First-principles data

According to r²SCAN, Y3ZnSn2 (Pnma) has a net spin moment μ_S from a spin-orbit calculation of 0.33 μB per formula unit.

At the r²SCAN level, Sn₃CuCe₅ (P6₃/mcm, hexagonal) shows a net spin moment μ_S from a spin-orbit calculation of 6.98 μB per formula unit.